{"formula": "a-Hf–La–Zr–O–N (18.5 at.% Hf, 10.7 at.% La, 7.8 at.% Zr, 52.4 at.% O and 10.7 at.% N)", "xc": "r2SCAN+rVV10", "remark": "a learned potential made the glass", "density (d) [g cm⁻³]": 7.777, "Young modulus [GPa]": 115.468, "average cation coordination": 6.361, "bond length averaged over all bonds [Å]": 2.251, "per-atom formation energy [eV/atom]": -3.366}